| formula | symmetry | theory | result |
|---|---|---|---|
| ScZrN | P$\bar{6}$m2 | r2SCAN meta-GGA | a-axis plasma energy 2.5 eV; c-axis plasma frequency 1.4 eV |
| Al$_{5}$Si | Cmmm | r2SCAN meta-GGA | intraband plasma frequency Ω$_{p}$ 11.1 eV; root-mean-square Fermi velocity 1.39 ×10⁶ m/s; spin-summed density of states at the Fermi energy 0.38 per eV per atom; λ$_{e}$-ph 0.63; λ$_{tr}$ 0.55; energy below which phonons contribute 50% of the transport coupling constant λ$_{tr}$ 22 meV |
| Sc$_{3}$Ru$_{2}$Pd | P4/mmm | r2SCAN meta-GGA | intraband plasma frequency Ω$_{p}$ 4.8 eV; root-mean-square Fermi velocity 0.63 ×10⁶ m/s; spin-summed density of states at the Fermi energy 0.37 per eV per atom; λ$_{e}$-ph 0.16; λ$_{tr}$ 0.15; energy below which phonons contribute 50% of the transport coupling constant λ$_{tr}$ 19 meV |
| LuNiGe$_{2}$ | Cmcm | r2SCAN meta-GGA | a-axis plasma energy 5.3 eV; b-axis plasma energy 3.7 eV; c-axis plasma frequency 5.2 eV |
| ZrI$_{3}$ (zirconium triiodide) | P6$_{3}$/mcm | PBEsol + SOC | intraband plasma frequency Ω$_{p}$ 2.2 eV; root-mean-square Fermi velocity 0.37 ×10⁶ m/s; spin-summed density of states at the Fermi energy 0.51 per eV per atom; λ$_{e}$-ph 0.45; λ$_{tr}$ 0.86; energy below which phonons contribute 50% of the transport coupling constant λ$_{tr}$ 7.9 meV |
| Ni3Sn-type Ti$_{3}$In | - | r2SCAN meta-GGA | intraband plasma frequency Ω$_{p}$ 2.2 eV; root-mean-square Fermi velocity 0.23 ×10⁶ m/s; spin-summed density of states at the Fermi energy 0.64 per eV per atom; λ$_{e}$-ph 0.31; λ$_{tr}$ 0.32; energy below which phonons contribute 50% of the transport coupling constant λ$_{tr}$ 22 meV |
| Pd$_{3}$S | Cmcm | r2SCAN meta-GGA | intraband plasma frequency Ω$_{p}$ 2.8 eV; root-mean-square Fermi velocity 0.46 ×10⁶ m/s; logarithmic average phonon frequency ω$_{log}$ 13 meV; Allen–Dynes root-mean-square phonon frequency ω$_{2}$ 19 meV; EPC constant λ × second moment of the phonon energy ⟨ω²⟩ 72 meV²; energy below which phonons contribute 50% of the EPC constant λ 13 meV |
| SmCuPb | P6$_{3}$mc | r2SCAN meta-GGA | intraband plasma frequency Ω$_{p}$ 1.8 eV; root-mean-square Fermi velocity 0.48 ×10⁶ m/s; logarithmic average phonon frequency ω$_{log}$ 11 meV; Allen–Dynes root-mean-square phonon frequency ω$_{2}$ 12 meV; EPC constant λ × second moment of the phonon energy ⟨ω²⟩ 13 meV²; energy below which phonons contribute 50% of the EPC constant λ 12 meV |
| CuAl | Cmcm | r2SCAN meta-GGA | intraband plasma frequency Ω$_{p}$ 8.2 eV; root-mean-square Fermi velocity 1.20 ×10⁶ m/s; logarithmic average phonon frequency ω$_{log}$ 17 meV; Allen–Dynes root-mean-square phonon frequency ω$_{2}$ 24 meV; EPC constant λ × second moment of the phonon energy ⟨ω²⟩ 170 meV²; energy below which phonons contribute 50% of the EPC constant λ 16 meV |
| MgAu$_{2}$Ga | P6$_{3}$/mmc | PBEsol + SOC | intraband plasma frequency Ω$_{p}$ 6.1 eV; root-mean-square Fermi velocity 1.07 ×10⁶ m/s; spin-summed density of states at the Fermi energy 0.22 per eV per atom; λ$_{e}$-ph 0.29; λ$_{tr}$ 0.30; energy below which phonons contribute 50% of the transport coupling constant λ$_{tr}$ 8.7 meV |
| Sc5Ge3 | P63/mcm | r2SCAN meta-GGA | a-axis plasma energy 1.7 eV; c-axis plasma frequency 1.7 eV |
| Ca$_{5}$Pd$_{2}$ | C2/c | r2SCAN meta-GGA | intraband plasma frequency Ω$_{p}$ 2.8 eV; root-mean-square Fermi velocity 0.38 ×10⁶ m/s; logarithmic average phonon frequency ω$_{log}$ 9.7 meV; Allen–Dynes root-mean-square phonon frequency ω$_{2}$ 13 meV; EPC constant λ × second moment of the phonon energy ⟨ω²⟩ 35 meV²; energy below which phonons contribute 50% of the EPC constant λ 9.2 meV |
| TiP-type HfAs | P63/mmc | PBEsol + SOC | intraband plasma frequency Ω$_{p}$ 2.5 eV; root-mean-square Fermi velocity 0.44 ×10⁶ m/s; spin-summed density of states at the Fermi energy 0.25 per eV per atom; λ$_{e}$-ph 0.19; λ$_{tr}$ 0.22; energy below which phonons contribute 50% of the transport coupling constant λ$_{tr}$ 13 meV |
| NdMgPt | P$\bar{6}$2m | r2SCAN meta-GGA | intraband plasma frequency Ω$_{p}$ 3.5 eV; root-mean-square Fermi velocity 0.34 ×10⁶ m/s; spin-summed density of states at the Fermi energy 0.92 per eV per atom; λ$_{e}$-ph 0.77; λ$_{tr}$ 0.74; energy below which phonons contribute 50% of the transport coupling constant λ$_{tr}$ 10 meV |
| YPdGa | Pnma | r2SCAN meta-GGA | intraband plasma frequency Ω$_{p}$ 3.8 eV; root-mean-square Fermi velocity 0.45 ×10⁶ m/s; spin-summed density of states at the Fermi energy 0.54 per eV per atom; λ$_{e}$-ph 0.52; λ$_{tr}$ 0.53; energy below which phonons contribute 50% of the transport coupling constant λ$_{tr}$ 11 meV |
| PrMg3 | Fm-3m | r2SCAN meta-GGA | intraband plasma frequency Ω$_{p}$ 4.3 eV; root-mean-square Fermi velocity 0.64 ×10⁶ m/s; spin-summed density of states at the Fermi energy 0.45 per eV per atom; λ$_{e}$-ph 0.31; λ$_{tr}$ 0.33; energy below which phonons contribute 50% of the transport coupling constant λ$_{tr}$ 9.0 meV |
| Ca$_{3}$Mg$_{4}$In$_{4}$ | Immm | r2SCAN meta-GGA | a-axis plasma energy 4.5 eV; b-axis plasma energy 3.4 eV; c-axis plasma frequency 3.3 eV |
| Sc$_{4}$HfN$_{4}$ | R$\bar{3}$m | PBEsol + SOC | a-axis plasma energy 4.4 eV; c-axis plasma frequency 1.8 eV |
| Pr2Ni2In | P4/mbm | r2SCAN meta-GGA | a-axis plasma energy 3.3 eV; c-axis plasma frequency 4.2 eV |
| Ni$_{3}$PdSi$_{4}$ | P2$_{1}$/m | r2SCAN meta-GGA | intraband plasma frequency Ω$_{p}$ 5.0 eV; root-mean-square Fermi velocity 0.68 ×10⁶ m/s; logarithmic average phonon frequency ω$_{log}$ 21 meV; Allen–Dynes root-mean-square phonon frequency ω$_{2}$ 26 meV; EPC constant λ × second moment of the phonon energy ⟨ω²⟩ 200 meV²; energy below which phonons contribute 50% of the EPC constant λ 20 meV |
| YPdIn | P-62m | r2SCAN meta-GGA | intraband plasma frequency Ω$_{p}$ 3.8 eV; root-mean-square Fermi velocity 0.36 ×10⁶ m/s; logarithmic average phonon frequency ω$_{log}$ 11 meV; Allen–Dynes root-mean-square phonon frequency ω$_{2}$ 13 meV; EPC constant λ × second moment of the phonon energy ⟨ω²⟩ 130 meV²; energy below which phonons contribute 50% of the EPC constant λ 13 meV |
| B2 IrAl | Pm-3m | r2SCAN meta-GGA | intraband plasma frequency Ω$_{p}$ 4.4 eV; root-mean-square Fermi velocity 0.74 ×10⁶ m/s; spin-summed density of states at the Fermi energy 0.18 per eV per atom; λ$_{e}$-ph 0.09; λ$_{tr}$ 0.06; energy below which phonons contribute 50% of the transport coupling constant λ$_{tr}$ 15 meV |
| La3NiPt2In3 | P-62m | r2SCAN meta-GGA | a-axis plasma energy 2.8 eV; c-axis plasma frequency 4.0 eV |
| BaAuGe$_{3}$ | I4mm | r2SCAN meta-GGA | a-axis plasma energy 5.8 eV; c-axis plasma frequency 2.4 eV |
| Sm2Pd2Cd | P4/mbm | r2SCAN meta-GGA | intraband plasma frequency Ω$_{p}$ 3.8 eV; root-mean-square Fermi velocity 0.42 ×10⁶ m/s; logarithmic average phonon frequency ω$_{log}$ 9.0 meV; Allen–Dynes root-mean-square phonon frequency ω$_{2}$ 10 meV; EPC constant λ × second moment of the phonon energy ⟨ω²⟩ 62 meV²; energy below which phonons contribute 50% of the EPC constant λ 9.1 meV |
| ScZrSnC | P6$_{3}$mc | r2SCAN meta-GGA | intraband plasma frequency Ω$_{p}$ 3.6 eV; root-mean-square Fermi velocity 0.62 ×10⁶ m/s; logarithmic average phonon frequency ω$_{log}$ 24 meV; Allen–Dynes root-mean-square phonon frequency ω$_{2}$ 36 meV; EPC constant λ × second moment of the phonon energy ⟨ω²⟩ 250 meV²; energy below which phonons contribute 50% of the EPC constant λ 25 meV |
| CrB-type CaSi | Cmcm | r2SCAN meta-GGA | intraband plasma frequency Ω$_{p}$ 2.7 eV; root-mean-square Fermi velocity 0.44 ×10⁶ m/s; logarithmic average phonon frequency ω$_{log}$ 24 meV; Allen–Dynes root-mean-square phonon frequency ω$_{2}$ 27 meV; EPC constant λ × second moment of the phonon energy ⟨ω²⟩ 180 meV²; energy below which phonons contribute 50% of the EPC constant λ 25 meV |
| Rh5Ga6 | Immm | r2SCAN meta-GGA | intraband plasma frequency Ω$_{p}$ 4.3 eV; root-mean-square Fermi velocity 0.59 ×10⁶ m/s; spin-summed density of states at the Fermi energy 0.29 per eV per atom; λ$_{e}$-ph 0.31; λ$_{tr}$ 0.30; energy below which phonons contribute 50% of the transport coupling constant λ$_{tr}$ 14 meV |
| CaAuAl | Pnma | PBEsol + SOC | intraband plasma frequency Ω$_{p}$ 3.6 eV; root-mean-square Fermi velocity 0.51 ×10⁶ m/s; spin-summed density of states at the Fermi energy 0.39 per eV per atom; λ$_{e}$-ph 0.28; λ$_{tr}$ 0.28; energy below which phonons contribute 50% of the transport coupling constant λ$_{tr}$ 17 meV |
| Ir$_{2}$ZrIn | I4/mmm | PBEsol + SOC | intraband plasma frequency Ω$_{p}$ 5.0 eV; root-mean-square Fermi velocity 0.78 ×10⁶ m/s; logarithmic average phonon frequency ω$_{log}$ 13 meV; Allen–Dynes root-mean-square phonon frequency ω$_{2}$ 16 meV; EPC constant λ × second moment of the phonon energy ⟨ω²⟩ 49 meV²; energy below which phonons contribute 50% of the EPC constant λ 13 meV |
| LaRu$_{2}$As$_{2}$ | I4/mmm | r2SCAN meta-GGA | intraband plasma frequency Ω$_{p}$ 4.2 eV; root-mean-square Fermi velocity 0.53 ×10⁶ m/s; spin-summed density of states at the Fermi energy 0.47 per eV per atom; λ$_{e}$-ph 1.43; λ$_{tr}$ 1.49; energy below which phonons contribute 50% of the transport coupling constant λ$_{tr}$ 4.2 meV |
| Sc$_{3}$Sb$_{2}$Te | Immm | PBEsol + SOC | intraband plasma frequency Ω$_{p}$ 3.8 eV; root-mean-square Fermi velocity 0.60 ×10⁶ m/s; logarithmic average phonon frequency ω$_{log}$ 17 meV; Allen–Dynes root-mean-square phonon frequency ω$_{2}$ 20 meV; EPC constant λ × second moment of the phonon energy ⟨ω²⟩ 85 meV²; energy below which phonons contribute 50% of the EPC constant λ 22 meV |